{"compound": "WC-type HfS", "method": "DFT-LDA", "cell volume (Z = 1) [Å³]": 32.61, "volume per atom [Å³]": 16.31}
{"compound": "CaLa2HfO6", "space_group": "P-6m2", "method": "SevenNet-l3i5 (machine-learned potential)", "cell volume (Z = 1) [Å³]": 163.2}
{"compound": "tetragonal BaMgPF", "space_group": "P4/nmm", "method": "DFT-LDA", "cell volume (Z = 2) [Å³]": 166.2}
{"compound": "Ca2In4SO7", "space_group": "R3m", "method": "r2SCAN-L", "cell volume (hexagonal axes) [Å³]": 638.9, "number of formula units Z": 3}
{"compound": "tetragonal Fe2BeSi", "space_group": "I4/mmm", "method": "r2SCAN meta-GGA", "cell volume (Z = 2) [Å³]": 79.12, "volume per atom [Å³]": 9.890}
{"compound": "orthorhombic ScZr4Ga", "space_group": "Cmmm", "method": "DFT (PBEsol)", "cell volume [Å³]": 249.8, "number of formula units Z": 2}
{"compound": "tetragonal Pd3Be2P", "space_group": "P4/mmm", "method": "DFT (PBEsol)", "cell volume [Å³]": 161.4, "number of atoms in the cell": 12}
{"compound": "rhombohedral As2FeGaO6", "space_group": "R3", "method": "DFT (PBEsol)", "cell volume (hexagonal axes) [Å³]": 381.9, "number of atoms in the cell": 30}
{"compound": "hcp Cu", "method": "vdW-DF", "cell volume (2 atoms) [Å³]": 25.35}
{"compound": "chalcopyrite ZnSiAs2", "method": "HSEsol", "cell volume (16 atoms) [Å³]": 337.4}
{"compound": "rhombohedral Al7As3P4", "space_group": "R3m", "method": "DFT (PBEsol)", "cell volume (hexagonal axes) [Å³]": 902.6, "number of formula units Z": 3}
{"compound": "simple cubic Sn", "method": "r2SCAN meta-GGA", "cell volume (1 atom) [Å³]": 28.54, "volume per atom [Å³]": 28.54}
{"compound": "orthorhombic NiTi", "space_group": "Pnma", "method": "r2SCAN+rVV10", "cell volume (8 atoms) [Å³]": 105.8}
{"compound": "FeB-type MnB", "method": "DFT (PBEsol)", "cell volume (8 atoms) [Å³]": 64.56, "volume per atom [Å³]": 8.070}
{"compound": "BaMn3CuP3", "space_group": "Cmmm", "method": "r2SCAN meta-GGA", "cell volume (Z = 4) [Å³]": 600.0}
{"compound": "Be3ZnSeTe3", "space_group": "R3m", "method": "r2SCAN+D3(BJ)-ATM", "cell volume (hexagonal axes) [Å³]": 537.9, "number of atoms in the cell": 24}
{"compound": "α-Fe", "method": "EAM (force field)", "cell volume [Å³]": 23.28, "number of atoms in the cell": 2}
{"compound": "C12H10Cl2CdN2O4", "space_group": "P-1", "method": "r2SCAN+D3(BJ)", "cell volume [Å³]": 337.2, "number of atoms in the cell": 31}
{"compound": "orthorhombic Sc4ZrN5", "space_group": "Immm", "method": "r2SCAN meta-GGA", "cell volume [Å³]": 229.8, "number of atoms in the cell": 20}
{"compound": "orthorhombic Y2(CN2)NI", "space_group": "Cmmm", "method": "r2SCAN meta-GGA", "cell volume (Z = 4) [Å³]": 476.6}
{"compound": "trigonal NiPd2In3", "space_group": "P-3m1", "method": "HSE12s", "cell volume (Z = 1) [Å³]": 100.1}
{"compound": "cubic perovskite BaPbO3", "method": "DFT-LDA", "cell volume (5 atoms) [Å³]": 76.42}
{"compound": "beta-BaCu2S2", "method": "r2SCAN meta-GGA", "cell volume [Å³]": 191.1, "number of formula units Z": 2}
{"compound": "RhCu2Al", "space_group": "P4/mmm", "method": "vdW-DF", "cell volume (Z = 1) [Å³]": 54.44}